Simulation summary

According to LDA, BP in P-6m2, No. 187 has a cell volume V (4 atoms) of 61.92 Å³.